First-principles data

- CsRbCaBr4 (space group #107): r2SCAN+rVV10 energy above the convex hull 27 meV per atom, cohesion energy 3.55 eV per atom, density 3.50 g/cm3